Calculated properties

NbW₃ (Fm3̄m)
functional: PBEsol
αK_T (PBEsol, 300 K): 3.93 MPa/K
magnitude of the average linear CTE at 300 K from PBEsol: 4.6 ppm/°C

K₂TeS₂ (Cmc2₁)
functional: r2SCAN+rVV10
remark: without LO-TO splitting
ω_max(Γ): 338 cm^-1